First-principles data

VNb4Ta3C2N6 in Cm / MACE-MPA-0 (machine-learned potential) / unit cell volume: 347.7 Å³ / number of formula units Z: 2
CuPt in Pmmn / DFT (PBEsol) / unit cell volume: 53.53 Å³ / number of formula units Z: 2